{"formula": "MoVN₂", "sg": "Amm2", "xc": "GGA-PBEsol", "unit cell volume [Å³]": 146.2, "number of atoms in the cell": 16}
{"formula": "GeHf₃O₈", "sg": "C2/m", "xc": "GGA-PBE", "unit cell volume (24 atoms) [Å³]": 286.8}
{"formula": "CaCoV2O5", "sg": "C2221", "xc": "r2SCAN+U", "conventional cell volume (36 atoms) [Å³]": 380.2}
{"formula": "SrY3Ir8", "sg": "R3m", "xc": "r²SCAN", "cell volume (hexagonal axes) [Å³]": 652.3, "number of atoms in the cell": 36}